Computed values

* SnNi6Sr2 (space group C2/m, No. 12): HSE06 unit cell volume (Z = 2) 301.7 Å³, volume per atom 16.76 Å³
* MnPS3 (space group C2/m): r2SCAN+rVV10 unit cell volume (20 atoms) 408.6 Å³, volume per atom 20.43 Å³